DFT results

Crystal & Space group & System & Method & Result \\
\hline
witherite (BaCO3) & Pnma & electrons & r2SCAN with spin–orbit coupling & absolute Seebeck coefficient S(T = 900 K) at doping level N = 1e+18 cm⁻³ -629 μV K⁻¹; absolute Seebeck coefficient S(T = 900 K) at doping level N = 1e+19 cm⁻³ -431 μV K⁻¹; absolute Seebeck coefficient S(T = 900 K) at doping level N = 1e+20 cm⁻³ -239 μV K⁻¹; absolute Seebeck coefficient S(T = 900 K) at doping level N = 1e+21 cm⁻³ -83 μV K⁻¹ \\
Nb-V-W-Ru compound NbVWRu & F-43m & - & r2SCAN & atomic volume 15.1 Å^3/atom \\
MoPt2Pd2 & C2/m & - & r2SCAN & density of states within about 0.4 eV of the Fermi energy 0.773 states/eV per atom \\
α-selenious anhydride & - & - & r2SCAN+rVV10 & wavenumber shift per unit pressure of the highest-lying mode -1.4 cm-1/GPa; γ$_i$ of the highest-frequency mode -0.04; minimum mode Grüneisen parameter γ$_{min}$ (ω ≥ 50 cm-1) -0.26; bulk modulus (K) 29 GPa \\
Zr-Au-In compound Zr$_5$Au$_4$In & P4/mmm & - & r2SCAN & atomic volume 20.1 Å^3/atom \\
La-Rh-Zn compound La$_2$Rh$_3$Zn & R-3m & neutral H interstitial (H$_{i}$), 24-atom cell, from the pure elements & r2SCAN & energy of formation -0.19 eV \\
calcium magnesium tungsten nitride CaMg$_2$WN$_4$ & Pmn2$_1$ & - & r2SCAN & largest linear electro-optic coefficient 1.14 pm/V; maximum n³r 11.5 pm/V; max. EO figure of merit n³r/ε$_r$ (ε$_r$ parallel to the field) 1.13 pm/V \\
CsTaP2O8 & C2/m, #12 & neutral P_i, 48 atoms/cell & r2SCAN+D3(BJ)-ATM & net μ$_{spin}$ per cell 1 μ_B; maximum site-projected spin moment 0.212 μ_B \\
Zr-Pd-In compound Zr$_2$PdIn & P4/mmm & - & r2SCAN & modulus of rigidity (G) 43.3 GPa; Young modulus 115 GPa; Poisson's ratio 0.33; mass density 8.35 g/cm³; inverse volume compressibility 115 GPa; Ranganathan–Ostoja-Starzewski anisotropy index 0.74 \\
C$_{24}$H$_{12}$Cl$_4$N$_4$O$_2$S$_8$ & P-1 & - & r2SCAN+rVV10 & ε″ (interband, 0.5 eV) 0.09; ε″ (interband, 0.75 eV) 0.06; ε″ (interband, 1 eV) 0.04; ε″ (interband, 1.25 eV) 1.2; ε″ (interband, 1.5 eV) 2.0; ε″ (interband, 2 eV) 0.17 \\
V-Zn-Pd compound V$_2$ZnPd$_5$ & I4/mmm & - & SevenNet-l3i5 (machine-learned potential) & min. optical phonon freq. at Γ (imag. as negative) -38.21 cm^-1 \\
Sn$_2$PoSe$_6$ & C2/m & - & r2SCAN+rVV10 & distance to the convex hull 4 meV atom⁻¹; E$_{coh}$ 3.17 eV atom⁻¹; mass density 6.15 g/cm³; spin-orbit-corrected formation energy per atom -0.290 eV atom⁻¹ \\
C$_{10}$H$_{12}$CdN$_{10}$O$_4$S$_2$ & P2$_1$/c & - & r2SCAN+rVV10 & distance to the convex hull 262 meV atom⁻¹; E$_{coh}$ 4.61 eV atom⁻¹; mass density 1.96 g/cm³ \\
Ba-La-Pd compound BaLaPd$_{10}$ & Pmmm & - & r2SCAN & spectral width of the hyperbolic regime 0.00 eV; average interband contribution to Im(ε) in the 800–2500 nm range 31 \\
lithium manganese nitride Li$_2$MnN$_2$ & P-3m1 & - & r2SCAN & Mn NQCC (absolute value) 1.76 MHz; highest nuclear quadrupole resonance frequency of manganese 0.527 MHz; electric field gradient V$_{zz}$ at N -0.44 ×10²¹ V/m²; quadrupole asymmetry parameter for nitrogen 0.17; N NQCC (absolute value) 0.219 MHz; highest nuclear quadrupole resonance frequency of nitrogen 0.173 MHz \\
Sc3Zr2Ag3 & Immm & - & r2SCAN & ε″ (interband, 0.5 eV) 76; ε″ (interband, 0.75 eV) 52; ε″ (interband, 1 eV) 29; ε″ (interband, 1.25 eV) 20; ε″ (interband, 1.5 eV) 25; ε″ (interband, 2 eV) 15 \\